Computed values

crystal	space group	method	remark	magnetic moment [μB per atom]
CaZrN<sub>2</sub>	R-3m, #166	HSE06	-	0.00
BaCaSiO<sub>4</sub>	P3m1, #156	r2SCAN	-	0.00
MgZr<sub>2</sub>Rh<sub>3</sub>	P-3m1, #164	r2SCAN	-	0.00
La<sub>3</sub>Al<sub>5</sub>O<sub>12</sub> garnet	-	r2SCAN	-	0.00
YFeIn5	P4/mmm	PBEsol	-	0.00
Sc<sub>8</sub>InSe<sub>6</sub>S<sub>6</sub>	Pm, #6	r2SCAN	-	0.00
chromium monogermanide	P2<sub>1</sub>3, #198	r2SCAN	-	0.00
CoS<sub>6</sub>F<sub>2</sub>	P-1, #2	r2SCAN+rVV10	-	0.00
Zr<sub>5</sub>Mo	C2/m, #12	r2SCAN	-	0.00
Ni2SbSe3	R-3m	r2SCAN+rVV10	-	0.00
ZnGaON	R3m, #160	r2SCAN	-	0.00
NaCaNi2Ti8N12	Pmma	r2SCAN	the magnetic order is undecided	0.00